First-principles data

PET-OMat, by classical dynamics at 300 K run on cubic tricobalt tetroxide, temperature: 1200 finished: linear thermal expansion coefficient at 300 K from molecular dynamics with a universal interatomic potential = 8.2 10⁻⁶/K